Computed values

Q: What does r2SCAN give for orthorhombic Co3Sc2Si4 (No. 64)?
A: The reflectivity at 450 nm is 44 %, the reflectivity at 550 nm is 46 %, the reflectivity at 633 nm is 49 % and the reflectivity at 650 nm is 50 %.

Q: What does r2SCAN+rVV10 with HSE06 band edges give for cubic ZnGa2O4(111) deposited on monoclinic ScAl3N4(010) [wurtzite (11-20)]?
A: The valence band offset E_v(ZnGa2O4) − E_v(ScAl3N4) is -1.27 eV and the conduction band offset E_c(ZnGa2O4) − E_c(ScAl3N4) is -1.89 eV.

Q: What does PET-OMat-S+D3(BJ) (machine-learned potential) give for tetragonal TiRb2Cl4Br2 (No. 87) (in the Rb2ZrCl4Br2 lattice)?
A: The lowest ω_opt(Γ) (< 0 if imaginary) is 19.97 1/cm.

Task: estimate the r2SCAN result for orthorhombic Pd3Te2 (No. 63).
Answer: number of 4d electrons per palladium atom in filled states 9.3, occupied Pd 4d band centre relative to E_F -3.00 eV, number of 5s electrons per tellurium atom in filled states 1.8, occupied Te 5s band centre relative to E_F -12.14 eV, number of 5p electrons per tellurium atom in filled states 4.1 and occupied Te 5p band centre relative to E_F -4.24 eV

Task: estimate the r2SCAN+rVV10 with HSE06 band edges result for a Te_{Cd} center in tetragonal ordered Hg0.25Cd0.75Te (No. 121) (2b site (0, 0, 0.5), under growth conditions most favorable to the defect).
Answer: formation energy (E_F = E_g/2) 1.40 eV

Q: What does r2SCAN give for the 151Eu Mössbauer spectrum of orthorhombic CuDyEuS3 (No. 62)?
A: The Eu isomer shift δ (vs. EuF3) is -12.6 mm/s, the signed quadrupole coupling constant (QCC) of Eu is -4.36 mm/s, the EFG V_zz (Eu) is -3.47 ×10²¹ V/m² and the η_Q(Eu) is 0.72.

Q: What does a search for surface states (r2SCAN) give for anglesite (PbSO4) (No. 62) (face: (0 0 1))?
A: The calculated energy range of the band gap covered by surface states is 0.16 eV, the calculated extent of occupied surface states into the band gap is 0.16 eV and the calculated energy depth to which empty surface states extend into the bandgap is 0.00 eV.

Task: estimate the DSH result for Li2H6PtO6 (P-3).
Answer: calculated bandgap energy 6.7 eV